At the PBEsol, with HSE06's band energies level, Zn4OS3 in P-43m shows a momentum scattering time of holes of 20 fs, a μp along the axis of maximum hole mobility, from full matrix elements of 32 cm²/Vs, a thermopower magnitude at a hole density of 10¹⁸ cm⁻³ from the same model of 540 μV K⁻¹, a hole DOS effective mass from the HSE06 band structure of 1.84 mₑ, a weighted electron mobility μ(m*_DOS/me)^(3/2) of 40 cm²/Vs and a product of the hole mobility and the 3/2 power of the relative DOS effective mass of 80 cm²/Vs.